Compound, Space group, Functional, Cell volume V [Å³], Number of atoms in the cell, Volume per atom [Å³]
NbF₅ (niobium(V) fluoride), Pnma, r2SCAN+rVV10, 370.3, 24, 15.43